DFT results

ordered Sn₀.₅Si₀.₅O₂ (C2, monoclinic) by MACE-MPA-0 (machine-learned potential) => unit-cell volume 470.6 Å³, number of atoms in the cell 24, volume per atom 19.61 Å³
Pb₅S₃Se₂ (R3̄m, rhombohedral) by DFT (LDA) => unit cell volume (hexagonal axes) 782.2 Å³, number of formula units Z 3
barium zinc tungsten oxide Ba₂ZnWO₆ (Fm3̄m, cubic) by DFT-PBEsol => unit cell volume (40 atoms) 529.3 Å³, volume per atom 13.23 Å³
calcium zinc phosphide CaZnP (C2/m, monoclinic) by DFT-r2SCAN => volume of the unit cell (12 atoms) 253.8 Å³, volume per atom 21.15 Å³
Al₆N₅P (P3m1, trigonal) by DFT-PBEsol => volume of the unit cell 141.0 Å³, number of formula units Z 1, volume per atom 11.75 Å³
titanium zinc nitride Ti₂ZnN (P6₃/mmc, hexagonal) by DFT-PBEsol => unit cell volume 102.2 Å³, number of atoms in the cell 8, volume per atom 12.78 Å³
molybdenum niobium tantalum carbide MoNb₂TaC₄ (Pmmm, orthorhombic) by r2SCAN-L => cell volume (Z = 1) 88.55 Å³
thallium zinc nickel fluoride Tl₂ZnNiF₆ (P4/mmm, tetragonal) by r2SCAN+U => unit cell volume 138.3 Å³, number of formula units Z 1
W₂S₃Se (Cm, monoclinic) by PET-OMAD-S+D3(BJ) (machine-learned potential) => conventional cell volume 205.0 Å³, number of formula units Z 2, volume per atom 17.08 Å³
Cs₂BiOF₅ (I4mm, tetragonal) by DFT-PBEsol (remark: doubtful: two programs disagree under PBEsol) => volume of the conventional unit cell 405.2 Å³, number of atoms in the cell 18
brookite (TiO₂) by DFT-HSE06 => volume of the conventional unit cell (Z = 8) 254.9 Å³
barium gallium silicide Ba₂Ga₃Si (P6̄m2, hexagonal) by DFT-PBEsol => unit cell volume 161.2 Å³, number of formula units Z 1
IrPS (Pmn2₁, orthorhombic) by DFT-PBE => unit cell volume (6 atoms) 95.16 Å³
WSi2 (Fm-3m) by DFT-PBEsol => unit cell volume 198.7 Å³, number of atoms in the cell 12
Zr-Tl compound Zr₅Tl (Amm2, orthorhombic) by DFT-r2SCAN => volume of the conventional unit cell (12 atoms) 278.6 Å³
cobalt vanadium selenide Co₂VSe₄ (C2/m, monoclinic) by DFT-r2SCAN => volume of the conventional unit cell 246.0 Å³, number of atoms in the cell 14
Pb₂SbTaS₆ (C2/m, monoclinic) by DFT-PBE => cell volume V (Z = 2) 494.1 Å³
Ti4S7Se (Pm) by PBE+D3(BJ) => unit cell volume 225.4 Å³, number of formula units Z 1
BaVHO₂ (P4/mmm, tetragonal) by DFT-r2SCAN => volume of the conventional unit cell 62.25 Å³, number of formula units Z 1
MnP₂O₆ (C2/c, monoclinic) by r2SCAN+U => volume of the conventional unit cell (36 atoms) 436.3 Å³
MoSSe (P3m1) by r2SCAN+D3(BJ) => cell volume V (12 atoms) 229.6 Å³, volume per atom 19.14 Å³
PtCd2Ag2 (Cm) by DFT-HSE06 => unit cell volume 179.9 Å³, number of atoms in the cell 10
skippenite (Bi₂TeSe₂) by HSE06+D3 => volume of the conventional unit cell (hexagonal axes) 433.9 Å³, number of formula units Z 3
CaSc2Po4 (P2/m) by r2SCAN+rVV10 => volume of the conventional unit cell 233.9 Å³, number of atoms in the cell 7